DFT results

Al2O3 in P63/mmc, neutral Al vacancy (5-fold site), 40-atom cell
functional: LDA
net spin magnetisation per cell: 2.998 Bohr magnetons
maximum site-projected spin moment: 0.380 Bohr magnetons